Q: What does r2SCAN give for Zr9Al4O3 (No. 194)?
A: The permittivity at 633 nm (ε1) is 5.9 and the permittivity at 633 nm (ε2) is 22.